DFT results

* tetragonal Mn2TeCl2 (I-4m2): r2SCAN+rVV10 formation enthalpy -1.13 eV per atom
* monoclinic MnCoC (P21/c): DFT-r2SCAN formation enthalpy 0.07 eV per atom
* tetragonal RhSnSbO6 (P42nm): DFT-r2SCAN energy separation ΔE to the next valence band 0.00 eV
* tetragonal LaGa2Bi (P4/mmm): r2SCAN+rVV10 abs(CQ) for Ga 28.4 MHz, frequency of the uppermost Ga NQR line 16.1 MHz, principal component of the electric field gradient at the bismuth site 43.2 ×10²¹ V/m², quadrupole asymmetry parameter for bismuth 0.00, abs(CQ) for Bi 440 MHz, frequency of the uppermost Bi NQR line 73.4 MHz